We ran r²SCAN+rVV10 on SrWN₃ (P2₁/c) and found that its net spin moment is 0.00 μB/atom.
We ran r²SCAN+U on FeTi₄(PO₄)₆ (P1̄) (at T = 300 K) and found that its a-axis lattice thermal conductivity is 2.1 W/(m K), its phonon thermal conductivity along b is 2.1 W/(m K) and its κ_ph ∥ c is 2.0 W/(m K).
We ran r²SCAN+rVV10 on BiSc₄Te₃ (P3̄m1) and found that its net spin moment is 0.00 μB/atom.
When AlTi₂O₅ (Cmcm) is calculated with DFT (HSE06), the E_g (HSE06 starting point for G₀W₀) is 0.50 eV.
We ran r²SCAN on CaPdF₆ (P3̄1c) and found that its per-axis rms displacement of Ca atoms from equilibrium at 0 K is 0.053 Å, its per-axis rms displacement of Pd atoms from equilibrium at 0 K is 0.037 Å and its per-axis rms displacement of F atoms from equilibrium at 0 K is 0.069 Å.
When LaAg8Ga4 (I4/mcm) is calculated with GGA-PBEsol, the modulus of elasticity in shear is 12 GPa and the Young modulus is 36 GPa.
When the (101̄1) face of Sc₃VO₆ (R3̄) (terminated by half a plane of V over O) is calculated with r²SCAN+U, the V surface-atom displacement along the outward normal, referenced to the slab center is 0.05 Å.
When ThRhSn (P6̄2m) is calculated with r²SCAN, the intraband plasma frequency is 2.15 eV, the rms electron group velocity at E_F is 4.22 ×10⁵ m/s, the ρλ is 48.3 ×10⁻¹⁶ Ω m², the minimum plasma frequency is 1.64 eV, the highest plasma frequency ω_p in any direction is 2.91 eV and the figure of merit ρλ along the optimal transport axis is 26.5 ×10⁻¹⁶ Ω m².